r²SCAN+rVV10 gives Cu5SbS4 [Cmc21] a total magnetic moment per formula unit of 0.00 μB. HSE06 predicts that hexagonal VZn3 [P63/mmc, No. 194] (remark: another spin order may be lower) has a magnetic moment of 1.42 μB/formula unit.